CuMnTeS in R3m; r2SCAN meta-GGA; Bader volume averaged over Cu sites: 15.3 Å³; Bader volume averaged over Mn sites: 14.6 Å³; Bader volume averaged over Te sites: 34.8 Å³; Bader volume averaged over S sites: 27.8 Å³
C$_{12}$H$_5$Cl$_2$F$_4$Hg$_2$NO$_2$ in P2$_1$; r2SCAN+rVV10; Bader volume averaged over F sites: 15.5 Å³
PdAgSb6 in C2/m; r2SCAN+rVV10; Bader volume averaged over Pd sites: 20.6 Å³; Bader volume averaged over Ag sites: 20.9 Å³; Bader volume averaged over Sb sites: 29.6 Å³
Ti$_6$Ga$_2$C in P4/mmm; r2SCAN meta-GGA; Bader volume averaged over Ti sites: 12.5 Å³; Bader volume averaged over Ga sites: 24.0 Å³; Bader volume averaged over C sites: 13.3 Å³
C$_{20}$H$_{19}$N in P$\bar{1}$; r2SCAN+rVV10; Bader volume averaged over C sites: 10.5 Å³; Bader volume averaged over H sites: 6.5 Å³; Bader volume averaged over N sites: 15.3 Å³
CsCN5 in P21/c; r2SCAN meta-GGA; Bader volume averaged over Cs sites: 37.6 Å³; Bader volume averaged over C sites: 5.6 Å³; Bader volume averaged over N sites: 14.2 Å³
BaCa$_3$F$_8$ in Pm$\bar{3}$m; r2SCAN meta-GGA; Bader volume averaged over Ba sites: 22.1 Å³; Bader volume averaged over Ca sites: 11.9 Å³; Bader volume averaged over F sites: 15.1 Å³
BaMg$_5$Au$_3$ in Cmcm; r2SCAN meta-GGA; Bader volume averaged over Ba sites: 30.3 Å³; Bader volume averaged over Mg sites: 8.0 Å³; Bader volume averaged over Au sites: 47.7 Å³
SrVO$_3$ in Cmcm; r2SCAN+U; Bader volume averaged over Sr sites: 19.9 Å³; Bader volume averaged over V sites: 8.0 Å³; Bader volume averaged over O sites: 18.6 Å³
Zr$_2$AuZn$_2$ in C2/m; r2SCAN meta-GGA; Bader volume averaged over Zr sites: 16.4 Å³; Bader volume averaged over Au sites: 24.5 Å³; Bader volume averaged over Zn sites: 17.2 Å³
Zr$_2$TiRu$_5$B$_2$ in P4/mbm; r2SCAN meta-GGA; Bader volume averaged over Zr sites: 12.3 Å³; Bader volume averaged over Ti sites: 9.2 Å³; Bader volume averaged over Ru sites: 17.1 Å³; Bader volume averaged over B sites: 7.8 Å³
SrTiNbIr$_2$ in I$\bar{4}$m2; r2SCAN meta-GGA; Bader volume averaged over Sr sites: 17.9 Å³; Bader volume averaged over Ti sites: 11.2 Å³; Bader volume averaged over Nb sites: 16.0 Å³; Bader volume averaged over Ir sites: 29.3 Å³
AuGeTe in Pca21; r2SCAN meta-GGA; Bader volume averaged over Au sites: 23.2 Å³; Bader volume averaged over Ge sites: 18.6 Å³; Bader volume averaged over Te sites: 28.8 Å³
La$_3$MgZn$_8$ in R3m; r2SCAN meta-GGA; Bader volume averaged over La sites: 23.3 Å³; Bader volume averaged over Mg sites: 8.5 Å³; Bader volume averaged over Zn sites: 20.3 Å³
SrSnWO$_6$ in P$\bar{3}$1c; r2SCAN meta-GGA; Bader volume averaged over Sr sites: 17.9 Å³; Bader volume averaged over Sn sites: 10.0 Å³; Bader volume averaged over W sites: 8.7 Å³; Bader volume averaged over O sites: 15.6 Å³
Y$_6$InSe$_3$ in P2$_1$/m; r2SCAN+rVV10; Bader volume averaged over Y sites: 21.6 Å³; Bader volume averaged over In sites: 42.2 Å³; Bader volume averaged over Se sites: 32.2 Å³
Fe6GeSi in P4/mmm; r2SCAN meta-GGA; Bader volume averaged over Fe sites: 11.1 Å³; Bader volume averaged over Ge sites: 15.0 Å³; Bader volume averaged over Si sites: 13.9 Å³
Ta$_6$Cu$_8$Be$_{15}$ in Fm$\bar{3}$m; r2SCAN meta-GGA; Bader volume averaged over Ta sites: 16.0 Å³; Bader volume averaged over Cu sites: 17.7 Å³; Bader volume averaged over Be sites: 4.9 Å³
BaPtCu in P$\bar{6}$m2; r2SCAN meta-GGA; Bader volume averaged over Ba sites: 26.0 Å³; Bader volume averaged over Pt sites: 29.6 Å³; Bader volume averaged over Cu sites: 18.5 Å³
Ba3(PO4)2 in P21/c; r2SCAN meta-GGA; Bader volume averaged over Ba sites: 27.1 Å³; Bader volume averaged over P sites: 2.9 Å³; Bader volume averaged over O sites: 19.0 Å³
TiAgSn in P6$_3$/mmc; r2SCAN meta-GGA; Bader volume averaged over Ti sites: 13.3 Å³; Bader volume averaged over Ag sites: 20.2 Å³; Bader volume averaged over Sn sites: 23.6 Å³
HgZn$_2$O$_3$ in Fdd2; r2SCAN meta-GGA; Bader volume averaged over Hg sites: 20.3 Å³; Bader volume averaged over Zn sites: 10.6 Å³; Bader volume averaged over O sites: 13.0 Å³
Zr2ON2 in P1; r2SCAN meta-GGA; Bader volume averaged over Zr sites: 10.9 Å³; Bader volume averaged over O sites: 13.4 Å³; Bader volume averaged over N sites: 15.0 Å³
Mg$_4$IrPtSn$_2$ in P$\bar{6}$m2; r2SCAN meta-GGA; Bader volume averaged over Mg sites: 6.6 Å³; Bader volume averaged over Ir sites: 39.3 Å³; Bader volume averaged over Pt sites: 37.0 Å³; Bader volume averaged over Sn sites: 26.0 Å³